## orthorhombic Sr₃NbAs₃O (#62)
r2SCAN+rVV10 results
energy above hull: 0.0 meV/atom
cohesive energy: 4.76 eV/atom
density: 4.48 g/cm³